First-principles data

Calculations on In₂PbI₆ in R3, no. 146 with PET-MAD-S 1.6 (machine-learned potential) yield a volume of the conventional unit cell (hexagonal axes) of 1149 Å³, a number of atoms in the cell of 27 and a volume per atom of 42.56 Å³.
With r²SCAN+rVV10, we obtain for CsCl-type PdLi a volume of the conventional unit cell of 25.51 Å³ and a number of atoms in the cell of 2.
With r²SCAN+rVV10, we obtain for Rb3AcSc2Te6 in C2/m a volume of the conventional unit cell (Z = 2) of 883.4 Å³.
Calculations on CoPdAs in P4/nmm with LDA yield a volume of the conventional unit cell of 78.37 Å³ and a number of formula units Z of 2.
Calculations on Th₂OsN₄ in I4/mmm, no. 139 with r2SCAN yield a volume of the conventional unit cell of 207.6 Å³, a number of atoms in the cell of 14 and a volume per atom of 14.83 Å³.
With r²SCAN+U, we obtain for FrCrF6 in C2/m a volume of the conventional unit cell (16 atoms) of 293.3 Å³ and a volume per atom of 18.33 Å³.
Calculations on rutile palladium dioxide with r2SCAN yield a volume of the conventional unit cell (6 atoms) of 64.14 Å³.
Calculations on KYCuBr₅ in C2/c, no. 15 with r²SCAN+rVV10 yield a volume of the conventional unit cell (Z = 4) of 1010 Å³.